Computed values

r²SCAN+rVV10 run on C₁₂H₁₆NiS₈ (P1) finished: electron effective mass mn* (density of states) = 2.4 m0, NC (300 K) = 9.1e+19 per cm³, energy separation to the next conduction band = 1.07 eV, hole effective mass = 0.56 m0, hole density-of-states effective mass = 1.1 m0, effective density of states in the valence band at room temperature = 2.7e+19 per cm³
r2SCAN run on LaHfNbO6 (P-31c) finished: electron effective mass mn* (density of states) = 13 m0, NC (300 K) = 1.2e+21 per cm³, energy separation to the next conduction band = 0.00 eV, hole effective mass = 2.2 m0, hole density-of-states effective mass = 4.9 m0, effective density of states in the valence band at room temperature = 2.7e+20 per cm³
r2SCAN run on La₂Al (P-62m) finished: electronic DOS at the Fermi energy = 0.74 per eV per atom
r2SCAN run on MnCoGe (Pnma) finished: vibrational free energy at 50 K = 37 meV/atom, vibrational free energy at 100 K = 34 meV/atom, vibrational free energy at 200 K = 19 meV/atom, vibrational free energy at 298 K = -6 meV/atom, vibrational free energy at 600 K = -126 meV/atom, vibrational free energy at 1000 K = -344 meV/atom
r²SCAN+rVV10 run on ZnIn2SnP4 (I-42m) finished: theoretical Eg (direct) = 1.10 eV
PET-MAD-S 1.6 (machine-learned potential) run on IrCu₃ (Pmm2) finished: minimum optical phonon frequency ω_min at the Γ point (imaginary modes negative) = 86.08 1/cm
r²SCAN+U run on Mg₂MnIrO₆ (R3) finished: DOS at the Fermi level (SOC included) = 0.23 per eV per atom
LDA run on Rb₂InLaI₆ (R3), at 1 GPa finished: cell volume per atom = 41.9 Å³/atom
r²SCAN+U shifted to the HSE06 gap run on FeZr2F11 (Ibam) finished: refractive index at 589 nm for light polarized along a = 1.55, refractive index n along [010] at λ = 589 nm = 1.58, refractive index at 589 nm for light polarized along c = 1.58
r2SCAN run on PtS (P42/m) finished: principal EFG component Vzz at the S site = -3.55 ×10²¹ V/m², η of the EFG at S = 0.07, size of the S NMR quadrupolar coupling CQ = 5.96 MHz, max. NQR freq. (S) = 2.98 MHz
r2SCAN run on NbMoRu₆ (P4/mmm) finished: a = 3.849 Å, lattice constant c = 7.703 Å
r2SCAN run on CrPd₁₄Ge (P4/mmm) finished: principal EFG component Vzz at the Cr site = 1.09 ×10²¹ V/m², η of the EFG at Cr = 0.00, size of the Cr NMR quadrupolar coupling CQ = 3.97 MHz, max. NQR freq. (Cr) = 1.99 MHz, principal EFG component Vzz at the Ge site = -2.16 ×10²¹ V/m², η of the EFG at Ge = 0.00